* BiLiSiO4 (Pnma): r²SCAN with independent particles and HSE06's gap, at long wavelengths long-wave birefringence by independent particles 0.051, long-wave refractive index by independent particles 1.95
* TiMgRb3Br9 (P6_3): r²SCAN with independent particles and HSE06's gap, at long wavelengths long-wave birefringence by independent particles 0.002, long-wave refractive index by independent particles 1.89